Computed values

Sr2HfNbO6 (space group P4/mmm) by r2SCAN -> volume of the unit cell (Z = 1) 135.7 Å³
NaAgMgSnS4 (space group I-4) by BLYP -> volume of the unit cell (16 atoms) 435.8 Å³, volume per atom 27.24 Å³
platinum diphosphide (PtP2) (space group Pnnm) by r2SCAN -> volume of the unit cell (Z = 2) 96.36 Å³
Mg2GeSiN4 (space group Pc) by MACE-MPA-0 (machine-learned potential) -> volume of the unit cell 184.2 Å³, number of formula units Z 2
Sb2SeTe2 (space group R-3m) by SevenNet-0+D3(BJ) (machine-learned potential) -> volume of the unit cell (hexagonal axes, 30 atoms) 887.1 Å³, volume per atom 29.57 Å³
TiCo2NiSi5 (space group P3m1) by GFN1-xTB (tight binding) -> volume of the unit cell (Z = 1) 126.5 Å³
Sr3FeVReO9 (space group P63mc) by r2SCAN -> volume of the unit cell (30 atoms) 366.6 Å³
FeHgSb2 (space group P-3m1) by PET-OMat-S (machine-learned potential) -> volume of the unit cell (Z = 1) 89.01 Å³
CdSn4Te5 (space group P3m1) by r2SCAN+rVV10 -> volume of the unit cell 330.5 Å³, number of atoms in the cell 10
NaBiO2 (space group R-3m) by SevenNet-l3i5 (machine-learned potential) -> volume of the unit cell (hexagonal axes) 185.5 Å³, number of atoms in the cell 12, volume per atom 15.46 Å³
WRu3 (space group Pm-3m) by r2SCAN+rVV10 -> volume of the unit cell (4 atoms) 56.25 Å³
Sn2SSe (space group R-3m) by MACE-MPA-0 (machine-learned potential) -> volume of the unit cell (hexagonal axes) 317.3 Å³, number of formula units Z 3
SnGe3O8 (space group Immm) by PET-OMat-S (machine-learned potential) -> volume of the unit cell 251.8 Å³, number of formula units Z 2
Li5Pt2H10 (space group P4/m) by r2SCAN -> volume of the unit cell (Z = 1) 163.0 Å³, volume per atom 9.590 Å³
Cu3Pt (space group I4/mmm) by r2SCAN-L -> volume of the unit cell 102.7 Å³, number of atoms in the cell 8
Na2WF6 (space group Immm) by r2SCAN -> volume of the unit cell (18 atoms) 214.1 Å³
germanium oxide (GeO2) (space group I41/amd) by rigid-ion Morse (force field) -> volume of the unit cell (Z = 4) 122.3 Å³
L12 LuPt3 (space group Pm-3m) by SCAN -> volume of the unit cell (4 atoms) 64.84 Å³, volume per atom 16.21 Å³
Ca2HfMoO6 (space group Fm-3m) by PBEsol -> volume of the unit cell 506.8 Å³, number of formula units Z 4
In5GaSbAs5 (space group P3m1) by PBEsol -> volume of the unit cell (12 atoms) 339.6 Å³
Cd2HgSTe2 (space group Cm) by PBEsol -> volume of the unit cell (Z = 2) 370.0 Å³, volume per atom 30.83 Å³
LiBC4As4 (space group P-43m) by PBEsol -> volume of the unit cell (Z = 1) 299.9 Å³, volume per atom 29.99 Å³
VTi4S6Se4 (space group P3m1) by rVV10 -> volume of the unit cell 306.3 Å³, number of atoms in the cell 15
ScAsTe (space group P4/nmm) by r2SCAN -> volume of the unit cell (6 atoms) 134.2 Å³, volume per atom 22.37 Å³
Rb3Te2S (space group P-62m) by r2SCAN+rVV10 -> volume of the unit cell (Z = 2) 505.3 Å³
NbNi3 (space group Pm-3n) by PBEsol -> volume of the unit cell 97.29 Å³, number of formula units Z 2
LaBiScAlO6 (space group R3) by MACE-MPA-0 (machine-learned potential) -> volume of the unit cell (hexagonal axes, Z = 3) 374.2 Å³
Li2AuBi (space group Cmcm) by r2SCAN -> volume of the unit cell (16 atoms) 339.0 Å³
germanium carbide (GeC) (space group P63/mmc) by rev-vdW-DF2 -> volume of the unit cell (4 atoms) 64.88 Å³
CsKH2Br4 (space group I422) by HSE06 -> volume of the unit cell 528.3 Å³, number of atoms in the cell 16
Sb4S3Te3 (space group C2/m) by optB88-vdW -> volume of the unit cell 614.0 Å³, number of atoms in the cell 20
tetragonal barium dicarbide by LDA -> volume of the unit cell 129.0 Å³, number of atoms in the cell 6